Simulation summary

| Formula | Space group | Theory | Magnetocrystalline anisotropy (MCA) [meV per magnetic atom] |
|---|---|---|---|
| Mn2Pb2O5 | Pnma | r2SCAN + spin-orbit coupling | 0.099 |